Simulation summary

At the r2SCAN+D4 level, Ca2In2O5 in No. 121 shows a conventional cell volume of 262.0 Å³ and a number of formula units Z of 2. According to DFT-PBEsol, NaCuMnSe2 in P3m1 has a unit cell volume of 101.6 Å³ and a number of atoms in the cell of 5. According to r2SCAN+U, Pu2Cl5 in No. 15 has a unit cell volume (Z = 4) of 729.7 Å³. At the HSE12s+SOC level, Pd2NiIn4 in No. 166 shows a cell volume (hexagonal axes) of 424.7 Å³, a number of formula units Z of 3 and a volume per atom of 20.22 Å³. According to hybrid DFT (HSE06), La3YO in No. 221 has a conventional cell volume of 140.3 Å³ and a number of formula units Z of 1. At the DFT-PBEsol level, NaCdAs in P-6m2 shows a unit cell volume (Z = 1) of 77.98 Å³. At the HSEsol level, CsRbKSb in No. 216 shows a volume of the conventional unit cell (Z = 4) of 653.3 Å³. According to DFT-PBEsol, WMo3N2 in No. 44 has a unit cell volume of 142.4 Å³, a number of formula units Z of 2 and a volume per atom of 11.87 Å³. According to optPBE-vdW, UNi2 in No. 63 has a conventional cell volume (12 atoms) of 186.9 Å³. According to MS1, Au2CuIn in No. 139 has a volume of the unit cell (Z = 2) of 132.1 Å³. According to PET-MAD-S 1.6 (machine-learned potential), Si3Ge3N8 in No. 5 has a unit cell volume of 289.6 Å³ and a number of formula units Z of 2. According to PET-OMat-S (machine-learned potential), InGa4Al2P7 in R3m has a cell volume (hexagonal axes) of 907.9 Å³ and a number of formula units Z of 3. At the DFT (r2SCAN) level, YU3P4 in No. 65 shows a unit cell volume of 369.6 Å³ and a number of formula units Z of 2. According to DFT-PBEsol, Li3In in No. 139 has a unit cell volume of 142.1 Å³ and a number of formula units Z of 2. According to DFT-PBEsol, ScLuAl2O6 in No. 164 has a cell volume V (Z = 1) of 107.8 Å³. At the DFT-PBEsol level, Hf4CN2 in No. 1 shows a cell volume V (Z = 2) of 186.2 Å³. At the DFT (r2SCAN) level, PrMg2Zn4 in No. 139 shows a unit cell volume of 265.3 Å³ and a number of atoms in the cell of 14. At the r2SCAN+rVV10 level, Sr2As2O7 in No. 12 shows a unit cell volume (Z = 2) of 352.7 Å³. According to DFT (r2SCAN), CaY2HfCON2 in No. 129 has a volume of the unit cell (16 atoms) of 222.4 Å³ and a volume per atom of 13.90 Å³. At the DFT-PBE level, monoclinic ZrO2 in P21/c shows a unit cell volume (Z = 4) of 144.2 Å³. At the DFT (r2SCAN) level, Y4SiN3 in No. 194 shows a volume of the unit cell of 268.5 Å³ and a number of formula units Z of 2. According to r2SCAN+U, Tl4Ti3F13 in No. 119 has a volume of the conventional unit cell (40 atoms) of 691.2 Å³. According to DFT-PBE, Pb3SnTi2O9 in No. 164 has a cell volume V of 196.5 Å³, a number of atoms in the cell of 15 and a volume per atom of 13.10 Å³. According to PET-MAD-S 1.6+D3(BJ) (machine-learned potential), InTe in No. 194 has a conventional cell volume (8 atoms) of 283.4 Å³. At the DFT-PBE level, AgB4Ge in No. 47 shows a unit cell volume (Z = 1) of 63.58 Å³. At the PET-OMat-S (machine-learned potential) level, Ta4Al2CN in No. 164 shows a conventional cell volume of 114.5 Å³ and a number of atoms in the cell of 8. According to SevenNet-0 (machine-learned potential), NiIn4Cu2 in I4/mmm has a unit cell volume of 260.8 Å³ and a number of atoms in the cell of 14. At the vdW-DF2 level, Cu2TeI2Br4 in No. 2 shows a unit cell volume of 315.6 Å³ and a number of formula units Z of 1. According to PBEsol+U, Cu2Se in No. 96 has a cell volume V (Z = 4) of 191.8 Å³. According to DFT-PBE, ordered Zr0.5Ti0.5C in No. 59 has a cell volume V of 92.59 Å³, a number of atoms in the cell of 8 and a volume per atom of 11.57 Å³. According to DFT (r2SCAN), SrHfSnS5 in No. 11 has a unit-cell volume of 1516 Å³ and a number of formula units Z of 8. At the DFT-PBEsol level, SrGa2Se2Te2 in No. 66 shows a unit cell volume of 820.5 Å³, a number of atoms in the cell of 28 and a volume per atom of 29.30 Å³.